Simulation summary

Formula & Space group & System & Method & Remark & Result & measured \\
\hline
Sc2ZnSb4 & P-4m2 & +0.8% biaxial strain in the (001) plane & vdW-DF2 & - & volume 27 Å³/atom & - \\
4H-SiC & P6_3mc & Ga–vacancy defect pair (Ga_Si–v_Si) & HSE06 & Ga_Si–v_Si(0) can rearrange into a lower defect; Ga_Si–v_Si can rearrange into a lower defect; v_Si can rearrange into a lower defect & binding energy (positive if they attract) (Fermi level at the valence band's top) 0.36 eV; binding energy (positive if they attract) (between neutral defects) 0.36 eV & - \\
ThCr2Si2-type SmIr2Si2 & - & gallium dissolved at low concentration & r2SCAN & it replaces Si; with a chemical potential of -1.43 eV for the replaced atom & heat of solution from its element -0.77 eV & - \\
NbRhGe & F-43m & under uniaxial strain of +1% in the [110] direction & PBEsol & - & lowest optical phonon at the zone centre (negative if imaginary) 198.8 cm⁻¹ & - \\
TaBe & Cmcm & - & r2SCAN & - & plasma frequency 5.26 eV; rms Fermi velocity 4.75 ×10⁵ m/s; resistivity times mean free path 8.93 ×10⁻¹⁶ Ω m²; lowest plasma frequency 4.67 eV; highest plasma frequency 6.18 eV; resistivity times mean free path along best axis 6.28 ×10⁻¹⁶ Ω m² & - \\
Ba2ZnGe2OS6 & P-421m & - & r2SCAN & signs depend on the cell's orientation & ions' part of the Pockels coefficient (r63) 0.59 pm/V; ions' part of the Pockels coefficient (r41) 0.40 pm/V & - \\
LuTaO4 & P2/c & under uniaxial strain of +1.6% in the [010] direction & HSE06 & - & longest distance from Lu to its first shell of neighbours 3.063 Å; mean transverse strain -0.299 % & - \\
AlSe & P6_3/mmc & - & HSE06 + spin-orbit coupling & - & undoped conductivity over relaxation time (900 K) 0.00018 ×10¹⁸ per Ω m s & - \\
NaTeBr4 & Cccm & - & r²SCAN+rVV10 & - & states at Fermi level with spin-orbit coupling 0.13 per eV per atom & - \\
CuAuS4 & P2/c & - & r2SCAN & - & rms displacement along one axis at 0 K (Cu) 0.051 Å; rms displacement along one axis at 0 K (Au) 0.033 Å; rms displacement along one axis at 0 K (S) 0.051 Å & - \\
ZrCuIn & Cmcm & - & r2SCAN & - & elastic constant (C11) 184 GPa; elastic constant (C12) 96.1 GPa; elastic constant (C13) 69.3 GPa; elastic constant (C22) 151 GPa; elastic constant (C23) 98.2 GPa; elastic constant (C33) 183 GPa & - \\
rhombohedral GeSb2Te4(0001)/hexagonal InN(0001)A & - & - & r²SCAN+rVV10 & - & work of separation 1.07 J/m²; shortest distance across 2.03 Å & - \\
Cs3Sb2Br9 & P-3m1 & structure relaxed with r2SCAN+rVV10 & r²SCAN0 & - & calculated least direct gap 3.15 eV & optical gap 2.3 eV (trigonal) \\
MgZrRhAl & F-43m & - & r2SCAN & - & bulk modulus 133 GPa & - \\
Na6CdF12 & R-3 & - & r2SCAN & - & electrons per atom (filled shells, Cd 4d) 9.7; band centre from the Fermi level (filled shells, Cd 4d) -5.68 eV; electrons per atom (filled shells, F 2p) 5.6; band centre from the Fermi level (filled shells, F 2p) -2.13 eV & - \\
In6ReO12 & R-3 & - & r2SCAN & - & net magnetic moment 0.0 μB/atom & - \\
Zn2LaInSi & I4mm & - & PBEsol & - & lowest optical phonon at the zone centre (negative if imaginary) 19.02 cm⁻¹ & - \\
Ho2Si4CN6 & P2_1/c & missing C atom & HSE06 & further charges may be stable; 4f levels left out & transition level above valence band (+4/+2) 0.36 eV; transition level below conduction band (+4/+2) 4.06 eV; transition level above valence band (+2/0) 2.24 eV; transition level below conduction band (+2/0) 2.19 eV; transition level above valence band (0/-1) 3.40 eV; transition level below conduction band (0/-1) 1.02 eV & - \\
non-crystalline Al0.57Si0.36Ca0.07Ox & - & - & r²SCAN+rVV10 & a learned potential made the glass; this method failed its lab check; its conductivities tend to be low & Allen-Feldman thermal conductivity at 300 K 1.05 W/(m K); thermal diffusivity at 300 K 0.510 mm²/s & - \\
α-Al(111)/monoclinic MnPS3(001) & - & - & r²SCAN+rVV10 & this method failed a lab check: work of separation & work of separation 0.281 J/m² & - \\
Al4N3P & Pm & biaxial ε∥ = +1.5%, (001) plane & r2SCAN & without LO-TO splitting & highest zone-center phonon frequency 715 cm-1 & - \\
MgNpO4 & Cmmm & - & r2SCAN & - & mean electron effective mass 4.20 m_e & - \\
Rb3CdH5 & I4/mcm & - & r2SCAN & - & electrons per atom (filled shells, Rb 4p) 6.0; band centre from the valence band top (filled shells, Rb 4p) -10.76 eV; electrons per atom (filled shells, Cd 4d) 10; band centre from the valence band top (filled shells, Cd 4d) -7.53 eV; electrons per atom (filled shells, H 1s) 1.6; band centre from the valence band top (filled shells, H 1s) -1.57 eV & - \\
MgCd2ZnTe4 & I-4 & - & r2SCAN & - & powder d 35.0 pm/V; largest d with pump and harmonic polarised alike 47.8 pm/V; Miller ratio 0.181 pm/V & - \\